[HSE12] PtCoSi (space group P4/nmm): calculated energy gap = 0.00 eV
[DFT (r2SCAN)] Y3Ga (space group Immm): shortest Y–Ga distance = 3.03 Å